{"compound": "monoclinic NiRh7Pd2", "space_group": "C2", "method": "r²SCAN", "unit-cell volume (20 atoms) [Å³]": 274.5}
{"compound": "triclinic Th5N4H8", "space_group": "P-1", "method": "r²SCAN", "unit-cell volume [Å³]": 912.6, "number of formula units Z": 4}
{"compound": "SrInN", "space_group": "P4/nmm", "method": "rev-vdW-DF2", "unit-cell volume [Å³]": 127.4, "number of formula units Z": 2}
{"compound": "monoclinic Sc5S6", "space_group": "C2/m", "method": "GGA-PBEsol", "unit-cell volume [Å³]": 402.4, "number of formula units Z": 2}
{"compound": "cubic Rb2NiBr6", "space_group": "Fm-3m", "method": "r²SCAN+U+rVV10", "unit-cell volume (Z = 4) [Å³]": 1045, "volume per atom [Å³]": 29.04}
{"compound": "monoclinic HfTa3C2", "space_group": "C2/m", "method": "GGA-PBEsol", "unit-cell volume (24 atoms) [Å³]": 338.9}
{"compound": "half-Heusler MgNiBi", "space_group": "F-43m", "method": "r²SCAN", "unit-cell volume (Z = 4) [Å³]": 238.9}
{"compound": "BaGa4O7", "space_group": "Pmn21", "method": "GGA-PBEsol", "unit-cell volume (24 atoms) [Å³]": 341.1}
{"compound": "tetragonal Sr2ZnSe2F2", "space_group": "P-4m2", "method": "HSE", "unit-cell volume (7 atoms) [Å³]": 146.8}
{"compound": "trigonal Mo2Se3Te", "space_group": "P3m1", "method": "r²SCAN+rVV10", "unit-cell volume [Å³]": 131.2, "number of formula units Z": 1}
{"compound": "orthorhombic Ti3InO", "space_group": "Imma", "method": "r²SCAN", "unit-cell volume [Å³]": 299.4, "number of formula units Z": 4, "volume per atom [Å³]": 14.97}
{"compound": "monoclinic Rb2Si3Te5", "space_group": "C2/m", "method": "GGA-PBEsol", "unit-cell volume [Å³]": 675.6, "number of atoms in the cell": 20}
{"compound": "rhombohedral Sc2FeCo3", "space_group": "R-3m", "method": "SevenNet-l3i5 (machine-learned potential)", "unit-cell volume (hexagonal axes) [Å³]": 246.3, "number of atoms in the cell": 18, "volume per atom [Å³]": 13.68}
{"compound": "orthorhombic TiVWCo", "space_group": "Imm2", "method": "HSE", "unit-cell volume [Å³]": 108.4, "number of formula units Z": 2}
{"compound": "tetragonal SnGe2As4", "space_group": "I-4", "method": "r²SCAN+rVV10", "unit-cell volume [Å³]": 345.1, "number of formula units Z": 2}
{"compound": "rock-salt potassium chloride", "space_group": "Fm-3m", "method": "PET-MAD-S 1.6 (machine-learned potential)", "unit-cell volume [Å³]": 248.6, "number of formula units Z": 4, "volume per atom [Å³]": 31.07}
{"compound": "tetragonal NbMo2CrN2", "space_group": "P4mm", "method": "GGA-PBEsol", "unit-cell volume (6 atoms) [Å³]": 69.53, "volume per atom [Å³]": 11.59}
{"compound": "monoclinic ZrBr4 (zirconium tetrabromide)", "space_group": "P2/c", "method": "PBE+D3(BJ)", "unit-cell volume [Å³]": 323.2, "number of atoms in the cell": 10, "volume per atom [Å³]": 32.32}
{"compound": "rhombohedral CdSiO3 (cadmium metasilicate)", "space_group": "R-3", "method": "SevenNet-0 (machine-learned potential)", "unit-cell volume (hexagonal axes, Z = 6) [Å³]": 320.9}
{"compound": "BaAgSn3", "space_group": "I4mm", "method": "r²SCAN", "unit-cell volume [Å³]": 290.4, "number of atoms in the cell": 10, "volume per atom [Å³]": 29.04}
{"compound": "cubic BeBi3PS4", "space_group": "P-43m", "method": "GGA-PBE", "unit-cell volume (9 atoms) [Å³]": 223.9}
{"compound": "trigonal TiVCrN3", "space_group": "P3m1", "method": "MACE-MPA-0 (machine-learned potential)", "unit-cell volume (6 atoms) [Å³]": 52.96}
{"compound": "antiperovskite Sc3InB", "method": "GGA-PBE", "unit-cell volume [Å³]": 103.0, "number of atoms in the cell": 5, "volume per atom [Å³]": 20.61}
{"compound": "orthorhombic ordered In0.25Al0.75As", "space_group": "Amm2", "method": "GGA-PBEsol", "unit-cell volume [Å³]": 386.2, "number of atoms in the cell": 16}
{"compound": "tetragonal CdIn2S4 (cadmium indium sulfide)", "space_group": "P-42m", "method": "r²SCAN", "unit-cell volume [Å³]": 182.4, "number of atoms in the cell": 7}
{"compound": "jadarite NaLiHSiB3O8", "method": "vdW-DF2", "unit-cell volume [Å³]": 615.0, "number of formula units Z": 4}
{"compound": "scheelite-type lutetium arsenate", "method": "PET-OMat-S (machine-learned potential)", "unit-cell volume [Å³]": 274.0, "number of atoms in the cell": 24}
{"compound": "tetragonal ordered Al0.5In0.5Sb", "space_group": "P-4m2", "method": "SCAN+rVV10", "unit-cell volume (4 atoms) [Å³]": 126.5}
{"compound": "orthorhombic RuNi6Pd2", "space_group": "Immm", "method": "r²SCAN", "unit-cell volume (Z = 2) [Å³]": 218.0}
{"compound": "trigonal ScAgS2", "space_group": "P3m1", "method": "SevenNet-0+D3(BJ) (machine-learned potential)", "unit-cell volume [Å³]": 80.44, "number of formula units Z": 1}
{"compound": "Na2SnMn3O8", "space_group": "Cmc21", "method": "PBE+U", "unit-cell volume (Z = 4) [Å³]": 671.4}
{"compound": "ZnCdSb4", "space_group": "Pc", "method": "GGA-PBEsol", "unit-cell volume [Å³]": 392.1, "number of formula units Z": 2}